DFT results

According to DFT-r2SCAN, PtSbS [P213] has a conventional cell volume (12 atoms) of 243.3 Å³.

According to r²SCAN+D3(BJ), the hafnium zirconium platinum sulfide HfZrPtS$_{6}$ [P3m1] has a cell volume V (Z = 1) of 190.1 Å³.

According to SevenNet-l3i5 (machine-learned potential), Rb5NaH6 [P-62m] has a unit cell volume (Z = 1) of 301.2 Å³.

At the DFT (LDA) level, InBNAs [P3m1] shows a unit cell volume (8 atoms) of 111.6 Å³.